First-principles data

When Sn2Ni2SrBa (Cm, No. 8) (+1.5% biaxial strain in the (001) plane, other dimensions held) is calculated with r2SCAN meta-GGA, the DOS within ~0.2 eV of E_F is 0.591 states/eV per atom, the strain energy is 3.654 meV atom⁻¹ and the average in-plane stress (tensile positive) is 1.490 GPa.